Q: What does DFT (r2SCAN) give for BaRh<sub>2</sub>C in P4/mmm?
A: The unit cell volume (4 atoms) is 81.36 Å³.

Task: estimate the DFT (r2SCAN) result for ilmenite-type ZnSiO<sub>3</sub>.
Answer: unit cell volume (hexagonal axes, Z = 6) 269.9 Å³

Q: What does DFT (r2SCAN) give for kesterite CuAgZnSnSe<sub>4</sub>?
A: The unit cell volume is 394.6 Å³, the number of formula units Z is 2 and the volume per atom is 24.66 Å³.

Task: estimate the vdW-DF-cx result for MgAu<sub>2</sub>SiSe<sub>4</sub> in I-42m.
Answer: unit cell volume 407.5 Å³, number of formula units Z 2 and volume per atom 25.47 Å³

Q: What does DFT-PBEsol give for PdNi<sub>2</sub> in P-3m1?
A: The unit cell volume (Z = 1) is 35.99 Å³.

Task: estimate the DFT-PBEsol result for BaNa<sub>4</sub>Y<sub>4</sub> in I4/mmm (remark: doubtful).
Answer: unit cell volume 617.0 Å³, number of formula units Z 2 and volume per atom 34.28 Å³

Task: estimate the DFT-PBEsol result for La<sub>4</sub>Y<sub>4</sub>Sn<sub>3</sub>GeO<sub>2</sub> in Amm2.
Answer: unit cell volume 710.0 Å³ and number of formula units Z 2

Q: What does DFT-PBEsol give for Ta<sub>3</sub>CrC<sub>2</sub> in P6<sub>3</sub>/mmc?
A: The unit cell volume is 149.6 Å³ and the number of atoms in the cell is 12.

Q: What does r2SCAN+rVV10 give for NiPt<sub>3</sub>Co<sub>4</sub> in C222?
A: The unit cell volume is 201.5 Å³ and the number of formula units Z is 2.

Q: What does DFT-PBEsol give for PdSbAs in Pmn2<sub>1</sub>?
A: The unit cell volume is 125.1 Å³ and the number of formula units Z is 2.

Q: What does DFT (r2SCAN) give for MgAuSb in I-4c2?
A: The unit cell volume is 1061 Å³ and the number of formula units Z is 16.

Q: What does PBEsol, at 300 K with vibrations, on the crystal relaxed again in that give for Hf2SnC MAX phase in P63/mmc?
A: The unit cell volume is 136.7 Å³ and the number of formula units Z is 2.

Task: estimate the MACE-MPA-0 (machine-learned potential) result for Ti<sub>8</sub>C<sub>3</sub>N in C222.
Answer: unit cell volume 316.9 Å³ and number of atoms in the cell 24

Task: estimate the DFT-PBEsol result for CoPd4In3 in P2/m.
Answer: unit cell volume 127.4 Å³ and number of formula units Z 1

Task: estimate the DFT (r2SCAN) result for PtAgRu<sub>6</sub> in P4/mmm.
Answer: unit cell volume (8 atoms) 112.8 Å³

Q: What does DFT (r2SCAN) give for Ca2HfTiO6 in I4/m?
A: The unit cell volume (20 atoms) is 240.7 Å³ and the volume per atom is 12.03 Å³.